First-principles data

Formula & Symmetry & Functional & Remark & Result \\
\hline
cubic cesium lead tin bromide (Cs$_2$PbSnBr$_6$) & Fm-3m & GGA-PBEsol & - & unit cell volume (40 atoms) 1573 Å³ \\
In2AlSb2As & P3m1 & PET-MAD-S 1.6 (machine-learned potential) & - & unit cell volume 184.8 Å³; number of formula units Z 1 \\
orthorhombic lithium dysprosium oxide (LiDyO$_2$) & Pnma & r2SCAN0 & - & unit cell volume (Z = 4) 195.0 Å³; volume per atom 12.19 Å³ \\
triclinic intermetallic WAl & P-1 & r2SCAN+SOC & - & cell volume 30.37 Å³; number of formula units Z 1 \\
Ni3B & Pnma & B3LYP & - & volume of the unit cell 152.3 Å³; number of formula units Z 4; volume per atom 9.520 Å³ \\
trigonal intermetallic PdInSn$_2$ & P-3m1 & GGA-PBEsol & - & volume of the conventional unit cell 94.65 Å³; number of formula units Z 1 \\
rock salt NaF & - & DFT-LDA & - & conventional cell volume (Z = 4) 91.28 Å³ \\
rhombohedral magnesium tin arsenide (MgSnAs$_2$) & R3m & r2SCAN meta-GGA & - & unit cell volume (hexagonal axes, Z = 3) 332.4 Å³; volume per atom 27.70 Å³ \\
tetragonal vanadium nitride (V$_2$N) & I4$_1$/amd & PET-OMat-S (machine-learned potential) & - & conventional cell volume (12 atoms) 131.2 Å³ \\
cubic sodium scandium indium fluoride (NaScIn$_2$F$_6$) & Fm-3m & r2SCAN+rVV10 & - & unit cell volume 616.8 Å³; number of formula units Z 4 \\
Ti2WC3 & I4/mmm & MACE-MPA-0 (machine-learned potential) & - & cell volume V 122.5 Å³; number of formula units Z 2 \\
trigonal lithium barium magnesium oxide (Li$_2$Ba$_2$Mg$_2$O$_5$) & P-3m1 & GGA-PBE & - & unit cell volume (11 atoms) 148.5 Å³ \\
tetragonal intermetallic Ta$_2$NbW$_3$ & P4/mmm & PET-OMat-S (machine-learned potential) & - & unit cell volume 102.6 Å³; number of atoms in the cell 6 \\
rhombohedral titanium nitride (Ti$_7$N$_6$) & R-3 & r2SCAN meta-GGA & - & unit cell volume (hexagonal axes, Z = 3) 397.0 Å³; volume per atom 10.18 Å³ \\
Ga2TeSe & P-6m2 & rev-vdW-DF2 & - & conventional cell volume 446.3 Å³; number of formula units Z 4 \\
tetragonal Mn$_5$Si$_2$Al & I4/mmm & HSE03 & doubtful: it relaxed to a cell whose proportions differ from the given one's by over 8% & unit-cell volume (16 atoms) 244.5 Å³; volume per atom 15.28 Å³ \\